Simulation summary

Q: What does MS1 give for the barium lanthanum copper selenide BaLaCuSe4 (I4mm)?
A: The unit cell volume is 355.9 Å³, the number of formula units Z is 2 and the volume per atom is 25.42 Å³.